With r²SCAN+rVV10, we obtain for monoclinic Ca2BeN2 in #12 a net moment of 0.00 μB per formula unit. With r²SCAN+rVV10, we obtain for monoclinic Tl5Cu14Se10 in #12 a total spin moment of 0.00 μB per formula unit. With LAK, we obtain for tetragonal Fe2WCSn in #123 (remark: another spin order may be lower) a magnetic moment of 4.05 μB per formula unit. Calculations on tetragonal SrCoRuAs2 in #119 with r²SCAN yield a total spin moment per formula unit of 0.00 μB. With WC, we obtain for tetragonal Nb2Fe3Al in #123 (remark: another spin order may be lower) a total magnetic moment per formula unit of 1.03 μB. With r²SCAN+rVV10, we obtain for Eu5Sn2As6 in Pbam a magnetic moment per formula unit of 34.85 μB. Calculations on tetragonal MgMnNi4Au2N2 in #139 with HSE06 (remark: not the ground state) yield a magnetic moment of 5.63 μB per formula unit. Calculations on tetragonal Sr2CoAuO in #123 with r²SCAN+SOC (remark: another spin order may be lower) yield a total magnetic moment of 1.01 μB/formula unit. Calculations on monoclinic Y4B3 in #12 with r²SCAN yield a net magnetic moment of 0.00 μB per formula unit. Calculations on monoclinic Co4NiPtAl6 in #12 with GGA-PBEsol (remark: another spin order may be lower) yield a magnetic moment of 2.05 μB/formula unit. Calculations on triclinic Lu7Nb8WC16 in #2 with r²SCAN yield a magnetic moment of 0.00 μB per formula unit. Calculations on cubic MnTe in #216 with r²SCAN yield a magnetic moment per formula unit of 0.00 μB. With rev-vdW-DF2, we obtain for monoclinic TiTaS4 in #9 a total spin moment of 0.00 μB/formula unit. With r²SCAN+U, we obtain for trigonal ZnNiMnF6 in #163 a total magnetic moment of 3.00 μB/formula unit. With GGA-PBEsol, we obtain for perovskite TiFeO3 in #62 (remark: not the ground state) a total magnetic moment per formula unit of 4.00 μB. With r²SCAN, we obtain for rhombohedral Sr2Ag16Hg in #160 a net moment of 0.00 μB/formula unit.